Task: estimate the HSE06 result for a germanium atom occupying a silicon lattice site in low quartz (silica).
Answer: spin magnetic moment in the 0 charge state 0 μ_B and spin magnetic moment in the -1 charge state 1 μ_B

Q: What does HSE06 give for ordered Ge0.75Sn0.25Se0.5Te0.5 in P4mm, No. 99 (uniaxial strain ε = -1.6% along [110])?
A: The calculated Eg^dir is 0.555 eV, the ΔE vs. the undeformed cell is 3.338 meV/atom and the σ (uniaxial, tension positive) is -2.526 GPa.

Q: What does PET-OMat (a learned potential that was trained on PBE), at its own relaxed structure and not DFT's give for Heusler Pd2TiSn?
A: The V/N is 16.9 A^3/atom.

Task: estimate the r2SCAN result for K2Be5As4 in Cmcm, No. 63.
Answer: convex hull distance ΔE_hull 42 meV/atom, E_coh 3.30 eV atom⁻¹ and density 3.78 g/cc

Q: What does HSE06 give for RuNi2Al3 in P-3m1, No. 164 ((11-20) in-plane biaxial strain of +1.5%)?
A: The calculated band-gap energy is 0.00 eV.

Q: What does rVV10 give for TaB2F8 in C2/m, No. 12 (keeping the VB2F8 lattice)?
A: The average DOS within approximately ±0.4 eV of the Fermi level is 0.683 states/eV per atom.

Q: What does r2SCAN give for Y3Cu2Ga in P-3m1, No. 164?
A: The net spin moment is 0.00 μ_B/atom.

Q: What does HSE06 give for RbCaZnF6 in Imma, No. 74?
A: The calculated Eg (direct) is 1.90 eV.

Q: What does r2SCAN give for BaIrZnIn2 in P4/mmm, No. 123?
A: The real relative permittivity (n² − k²) at 633 nm is 11 and the Im(ε) at 633 nm is 17.

Task: estimate the r2SCAN result for Ti4Pt2In5 in P2/m, No. 10.
Answer: ρλ along the worst axis 58.3 ×10⁻¹⁶ Ω m²

Task: estimate the r2SCAN result for a neutral nitrogen monovacancy in Hf2ZrN2 in R-3m, No. 166.
Answer: ΔM_tot per vacancy 0.00 μ_B

Task: estimate the LDA result for CeMnFeGe2 in I-4m2, No. 119.
Answer: maximum atom-resolved spin moment 2.036 μ_B

Q: What does r2SCAN+rVV10 with HSE06 band edges give for Zn2SnO4(101) [spinel (111)] deposited on K3Bi(0001)?
A: The VBO (film − the substrate) is -2.70 eV.

Q: What does r2SCAN+rVV10 give for Cs2KLuSb2 in Ibam, No. 72?
A: The convex hull distance ΔE_hull is 0.0 meV/atom, the E_coh is 2.94 eV atom⁻¹, the density is 4.60 g/cc and the formation energy E_f calculated with spin–orbit coupling (SOC) is -0.835 eV atom⁻¹.

Q: What does r2SCAN give for TiFeNi14 in P4/mmm, No. 123?
A: The V/N is 10.8 A^3/atom.

Task: estimate the r2SCAN result for La5Pd2Sn in I4/mcm, No. 140.
Answer: plasma energy 1.92 eV, rms band velocity at the Fermi level 2.07 ×10⁵ m/s, λ × ρ0 31.1 ×10⁻¹⁶ Ω m², smallest intraband plasma frequency 1.56 eV, max. plasma freq. 2.08 eV and ρλ product along the best axis 27.6 ×10⁻¹⁶ Ω m²

Task: estimate the r2SCAN result for a stack with a mixed oxide of germanium (75%) and boron (25%) between amorphous SiO2 and amorphous HfO2 (remark: a learned potential made the glass).
Answer: Vt shift -0.161 V, increase in stack thickness 2.56 Å and relative energy per cation (crystalline oxide = 0) 0.318 eV

Task: estimate the HSE06+SOC result for holes in Bi6MoO12 in R-3.
Answer: S at carrier concentration 1e+18 cm⁻³ and T = 600 K 662 uV/K, S at carrier concentration 1e+19 cm⁻³ and T = 600 K 464 uV/K, S at carrier concentration 1e+20 cm⁻³ and T = 600 K 273 uV/K and S at carrier concentration 1e+21 cm⁻³ and T = 600 K 110 uV/K

Task: estimate the r2SCAN+rVV10 result for NiTiTe2 in Pmna.
Answer: V/N 22.7 A^3/atom

Q: What does r2SCAN+rVV10 give for Mg2ZnSe2S in P21, No. 4?
A: The bulk modulus is 59 GPa.

Q: What does r2SCAN give for CsCaCuH4 in P21/m?
A: The formation enthalpy is -0.42 eV atom⁻¹.

Task: estimate the r2SCAN result for ScPdCu in Cmcm, No. 63.
Answer: bulk modulus 123 GPa

Task: estimate the r2SCAN+D3(BJ) result for KInSe2 in P-3m1, No. 164.
Answer: static dielectric constant 13.0

Task: estimate the r2SCAN result for a random alloy of ZrIr0.5Mn0.5Ge in Pnma.
Answer: mean abs. μ_spin in Zr spheres 0.11 μ_B and mean abs. μ_spin in Mn spheres 3.40 μ_B

Task: estimate the r2SCAN+U result for La4CuMn3O12 in P-1.
Answer: elastic tensor component C45 -0.3 GPa, elastic tensor component C46 -2.3 GPa and elastic tensor component C56 0.7 GPa

Q: What does r2SCAN+SOC give for Cr3AlC2 in P63/mmc, No. 194?
A: The spin magnetization μ₀M is 0.42 T.

Task: estimate the r2SCAN result for LiPd2O4 in Imma, No. 74.
Answer: antiferromagnetic ordering temperature 47 K, magnetic ordering temperature in the mean-field approximation 62 K, Curie–Weiss temperature -37 K, magnon energy bandwidth 40 meV, maximum magnon propagation speed 17 km/s and min. magnon speed 11 km/s

Task: estimate the r2SCAN result for Ti3Ir2Ga in P4/mmm, No. 123.
Answer: net spin moment 0.00 μ_B/atom

Task: estimate the r2SCAN result for Cu3VTe2Se2 in Cmm2, No. 35.
Answer: ε_inf 9.00, ε0 − ε∞ 0.56, refr. index 3.00, birefringence Δn 0.142, below-gap reflectance 0.250 and high-frequency polarizability α∞ 33.0 Å³ per formula unit

Task: estimate the r2SCAN+D4 result for Na3TeO3F3 in R3, No. 146 (remark: without LO-TO splitting).
Answer: highest Γ-point phonon frequency 793 cm-1

Q: What does r2SCAN+rVV10 give for a (0001) slab of Cs2Li2As in R-3m, No. 166?
A: The work function is 2.58 eV.

Q: What does r2SCAN give for Y2Pd5Ge2 in P4/mmm, No. 123?
A: The real relative permittivity (n² − k²) at 633 nm is -10 and the Im(ε) at 633 nm is 25.